Within r2SCAN+DMFT at 600 K with a fixed double counting, paramagnetic, with an assumed rate for phonons, NaCa3Mn4Sn4 [P4mm] (double counting: fixed, bands: r2scan, kelvin: 600) is found to have a DMFT resistivity at 600 K of 615 uOhm cm and a DMFT thermopower in the paramagnetic state at 600 K of 31 μV/K.